Computed values

Within r2SCAN+rVV10, the (10-10) facet of Sc3RhNi2Sn3 [P-62m] (slab thickness = 6.3 Å) is found to have a work function Φ of 3.8 eV.
The (111) facet of Hf2Si3 [Pmmn] was studied in r2SCAN+rVV10, where its work function Φ equals 4.4 eV.
The (0001) facet of Y5Tl3 [P63/mcm] (top layer 2 Y, then Y3Tl3) was studied in r2SCAN, where its work function Φ equals 2.4 eV.
The (10-10) facet of NbMo6 [R-3] (slab thickness = 3.4 Å) was studied in HSE06, where its work function Φ equals 4.4 eV.
The (10-11) facet of Re2C [P63/mmc] was studied in r2SCAN+rVV10, where its work function Φ equals 4.9 eV.
Within HSE06, a (0001)-oriented film of Mg3YSc3 (thickness ≈ 13 Å, indices referred to the ordered cell) (remark: doubtful: this k-mesh is coarse for a metal) is found to have a work function Φ of 3.8 eV.
Within r2SCAN, the (111) facet of CaPd4Ag [F-43m] (top layer a half layer of Ag, then 3 Pd) is found to have a work function Φ of 4.8 eV.
Within r2SCAN+rVV10, the (210) facet of Sr2GaGeO6 [Fm-3m] is found to have a work function Φ of 5.8 eV.
The (112) surface of Ti3VMo [P21/m] was studied in r2SCAN, where its work function Φ equals 4.5 eV.
Within r2SCAN, the (0001) facet of Na2Sr2N [P-3m1] is found to have a work function Φ of 2.6 eV.
Within r2SCAN, the (103) surface of HfZrCo4B4 [P4/mmm] (no spin) is found to have a work function Φ of 4.3 eV.
Within r2SCAN, the (001) facet of Mg7Pd2Ga2 [C2/m] is found to have a work function Φ of 3.6 eV.